Simulation summary

Crystal  Space group  Method  Result
TiNbCN  I-4m2  vdW-DF3-opt1  unit cell volume (Z = 4) 164.7 Å³
ordered Ta0.4Nb0.6P  P-6m2  GGA-PBEsol  unit-cell volume 155.3 Å³; number of atoms in the cell 10; volume per atom 15.53 Å³
TaRuRhGe  I-4m2  r²SCAN  cell volume 117.5 Å³; number of atoms in the cell 8
Sr3LaTi2O8  P1  r²SCAN+U  cell volume (Z = 1) 193.9 Å³
C10H6As4S4  Fmmm  SCAN+rVV10  unit cell volume (96 atoms) 1568 Å³
Ti3NbN4  I4/mmm  PET-OMat-S (machine-learned potential)  conventional cell volume 160.2 Å³; number of atoms in the cell 16
B2 TiCu  Pm-3m  GGA-PBE  volume of the conventional unit cell (Z = 1) 29.38 Å³
D022 VNi3  I4/mmm  PET-OMAD-S (machine-learned potential)  volume of the unit cell (8 atoms) 86.04 Å³; volume per atom 10.75 Å³